At the r²SCAN level, CaY2Ga9 (P4/mmm) shows an energy above the convex hull of 113 meV atom⁻¹, an E$_{coh}$ of 3.44 eV atom⁻¹, a DOS at E$_F$ of 0.46 per eV per atom, a band value of the electronic specific heat coefficient of 13.0 mJ/(mol K²) and a calculated density of 6.05 g/cm^3. At the r²SCAN level, Cu$_3$GeSe$_2$S$_2$ (C2) shows an energy above the convex hull of 4 meV atom⁻¹, an E$_{coh}$ of 3.68 eV atom⁻¹, a DOS at E$_F$ of 0.56 per eV per atom, a band value of the electronic specific heat coefficient of 10.64 mJ/(mol K²) and a calculated density of 5.18 g/cm^3.